DFT results

NiO8P2SrZn (No. 2) was studied in r2SCAN+U, where its single-crystal elastic constant C45 equals 1.2 GPa, its single-crystal elastic constant C46 equals 2.3 GPa and its single-crystal elastic constant C56 equals 7.6 GPa.
Bi3TeSe3 (P21/m) was studied in r2SCAN+rVV10, where its tellurium 5p band centre (filled states only, Fermi level at zero) equals -3.45 eV, its number of electrons in occupied 4p states per Se atom equals 4.5 and its selenium 4p band centre (filled states only, Fermi level at zero) equals -3.17 eV.